Calculated properties

Within r2SCAN and r2SCAN+rVV10, orthorhombic In1 Li1 Se2 [Pna2₁, orthorhombic] (remark: signs depend on the cell's orientation) is found to have an electronic contribution to the electro-optic coefficient r33 of -2.91 pm/V, an electronic contribution to the electro-optic coefficient r23 of 1.24 pm/V, an electronic contribution to the electro-optic coefficient r51 of 1.21 pm/V, an electronic contribution to the electro-optic coefficient r13 of 1.22 pm/V and an electronic contribution to the electro-optic coefficient r42 of 1.19 pm/V.